r²SCAN run on AgMnLa2As2O2 (P-4m2), at 300 K finished: median group speed of heat-carrying modes in the direction of poorest heat conduction = 1.9 km s⁻¹, median phonon lifetime (heat-carrying modes, minimum-κ direction) = 35 ps
r²SCAN run on MnRh2Te2Se2 (C2/m), at 300 K finished: median group speed of heat-carrying modes in the direction of poorest heat conduction = 1.0 km s⁻¹, median phonon lifetime (heat-carrying modes, minimum-κ direction) = 9.0 ps
r²SCAN run on α-ZnP2O6, at 600 K finished: median group speed of heat-carrying modes in the direction of poorest heat conduction = 2.1 km s⁻¹, median phonon lifetime (heat-carrying modes, minimum-κ direction) = 2.6 ps
r²SCAN+rVV10 run on PdGeS3 (C2/m), at 600 K finished: median group speed of heat-carrying modes in the direction of poorest heat conduction = 1.1 km s⁻¹, median phonon lifetime (heat-carrying modes, minimum-κ direction) = 12 ps
r²SCAN+rVV10 run on Sn3TeSe8 (R-3m), at 300 K finished: median group speed of heat-carrying modes in the direction of poorest heat conduction = 1.1 km s⁻¹, median phonon lifetime (heat-carrying modes, minimum-κ direction) = 55 ps
r²SCAN+rVV10 run on MgGa2Te4 (P-42m), at 300 K finished: median group speed of heat-carrying modes in the direction of poorest heat conduction = 1.2 km s⁻¹, median phonon lifetime (heat-carrying modes, minimum-κ direction) = 44 ps
r²SCAN+rVV10 run on ordered SnSe1.5S0.5 (Pm), at 300 K finished: median group velocity vg of the heat carriers in the direction of maximum thermal conductivity = 2.2 km s⁻¹, median heat-carrier lifetime in the most thermally conductive direction = 12 ps
r²SCAN+rVV10 run on Ga2Mg2Te2S3 (P-3m1), at 300 K finished: median group speed of heat-carrying modes in the direction of poorest heat conduction = 1.3 km s⁻¹, median phonon lifetime (heat-carrying modes, minimum-κ direction) = 40 ps
r²SCAN+U run on 2H-CuFeO2 (P63/mmc), at 600 K finished: median group velocity vg of the heat carriers in the direction of maximum thermal conductivity = 4.3 km s⁻¹, median heat-carrier lifetime in the most thermally conductive direction = 9.3 ps
r²SCAN+rVV10 run on CrInSe3 (Pnma), at 300 K finished: median group velocity vg of the heat carriers in the direction of maximum thermal conductivity = 1.5 km s⁻¹, median heat-carrier lifetime in the most thermally conductive direction = 26 ps
r²SCAN+rVV10 run on InTe (R-3m), at 600 K finished: median group speed of heat-carrying modes in the direction of poorest heat conduction = 0.82 km s⁻¹, median phonon lifetime (heat-carrying modes, minimum-κ direction) = 30 ps
r²SCAN+rVV10 run on Al2GaBiS6 (C2/c), at 300 K finished: median group velocity vg of the heat carriers in the direction of maximum thermal conductivity = 1.3 km s⁻¹, median heat-carrier lifetime in the most thermally conductive direction = 4.5 ps